Simulation summary

orthorhombic SrSnOSe (Pnma) was studied in r2SCAN+rVV10, where its ionisation energy I of the free-standing layer equals 5.30 eV, its χ (monolayer) equals 2.87 eV, its out-of-plane distance between a layer's outermost nuclei equals 5.75 Å, its interlayer distance in the bulk crystal equals 6.48 Å and its d_min (interlayer, atom to atom) equals 3.45 Å. Ca3GeI8 (R-3m) was studied in r2SCAN+rVV10, where its ionisation energy I of the free-standing layer equals 6.46 eV, its χ (monolayer) equals 3.19 eV, its out-of-plane distance between a layer's outermost nuclei equals 3.59 Å, its strain ε of the layer when freed from the bulk equals 0.0 %, its interlayer distance in the bulk crystal equals 6.98 Å and its d_min (interlayer, atom to atom) equals 4.25 Å.